Task: estimate the MS-PBEl result for orthorhombic In2 Ir2 Pd1 Ti3 Zn1 (No. 38).
Answer: unit-cell volume (Z = 2) 294.5 Å³